Calculated properties

DFT (r2SCAN) predicts that NaLa$_2$IrO$_6$ in P2$_1$/c, #14 has a largest atomic moment of 0.82 μB, a magnetisation of 0.00 T and a lead of parallel spins over the best other order of -2 meV per magnetic atom.